Calculated properties

## CoV (space group Pm3̄m, No. 221)
PBEsol+DMFT results
electronic specific-heat coefficient γ: 28.60 mJ/(mol K²)

## WV (space group Fd3̄m, No. 227)
PBEsol+DMFT results
electronic specific-heat coefficient γ: 5.684 mJ/(mol K²)

## CaTiNbIr2 (space group I-4m2)
PBEsol+DMFT results
electronic specific-heat coefficient γ: 8.020 mJ/(mol K²)

## Co2WGe2 (space group Fmmm)
PBEsol+DMFT results
electronic specific-heat coefficient γ: 12.705 mJ/(mol K²)

## Pt₃RhCo₆ (space group P3m1, No. 156)
PBEsol+DMFT results
electronic specific-heat coefficient γ: 204.8 mJ/(mol K²)

## TaV₂C (space group Cmcm, No. 63)
PBEsol+DMFT results
electronic specific-heat coefficient γ: 4.492 mJ/(mol K²)

## TiTaGaC (space group P3̄m1, No. 164), on the lattice of HfTaGaC
PBEsol+DMFT results
electronic specific-heat coefficient γ: 4.064 mJ/(mol K²)

## Sc₂MnC₂ (space group C2/m, No. 12)
PBEsol+DMFT results
electronic specific-heat coefficient γ: 6.320 mJ/(mol K²)

## CoPt (space group Pmma, No. 51)
PBEsol+DMFT results
electronic specific-heat coefficient γ: 40.50 mJ/(mol K²)

## Zr₂Sc₂Co₃Ga (space group P4mm, No. 99), 2 + 2 superlattice
PBEsol+DMFT results
electronic specific-heat coefficient γ: 29.136 mJ/(mol K²)

## Ta₂NbCN₂ (space group Pm, No. 6)
PBEsol+DMFT results
electronic specific-heat coefficient γ: 3.168 mJ/(mol K²)

## La2PdZnAs2O2 (space group P-4m2)
PBEsol+DMFT results
electronic specific-heat coefficient γ: 10.096 mJ/(mol K²)

## NiSn₂P₃ (space group Cm, No. 8)
PBEsol+DMFT results
electronic specific-heat coefficient γ: 5.046 mJ/(mol K²)

## IrPtNi₃Al₅ (space group P4mm, No. 99)
PBEsol+DMFT results
electronic specific-heat coefficient γ: 9.05 mJ/(mol K²)

## TaMoN (space group P4/nmm)
PBEsol+DMFT results
electronic specific-heat coefficient γ: 1.794 mJ/(mol K²)

## PtNi₄ (space group I4/mmm, No. 139)
PBEsol+DMFT results
electronic specific-heat coefficient γ: 72.90 mJ/(mol K²)

## LuRu₂B₂ (space group I4/mmm, No. 139)
PBEsol+DMFT results
electronic specific-heat coefficient γ: 7.575 mJ/(mol K²)

## CoAgCu (space group C2/m, No. 12)
PBEsol+DMFT results
electronic specific-heat coefficient γ: 40.83 mJ/(mol K²)

## Ti2BP (space group P63/mmc)
PBEsol+DMFT results
electronic specific-heat coefficient γ: 3.280 mJ/(mol K²)

## CrCo (space group Pmma, No. 51), (001) slab, 12.9 Å film
PBEsol+DMFT results
electronic specific-heat coefficient γ: 7.780 mJ/(mol K²)

## Cu2Co (space group P-3m1)
PBEsol+DMFT results
electronic specific-heat coefficient γ: 48.84 mJ/(mol K²)

## Co₄PdAl₅ (space group P4/mmm, No. 123)
PBEsol+DMFT results
electronic specific-heat coefficient γ: 9.26 mJ/(mol K²)

## V₂Pt₂Se₅Te₃ (space group P3m1, No. 156), on the lattice of Ta2Pt2Se5Te3
PBEsol+DMFT results
electronic specific-heat coefficient γ: 72.89 mJ/(mol K²)

## Mn3CuAl4 (space group Pmmm), -1.2% biaxial strain in the (001) plane
PBEsol+DMFT results
electronic specific-heat coefficient γ: 100.88 mJ/(mol K²)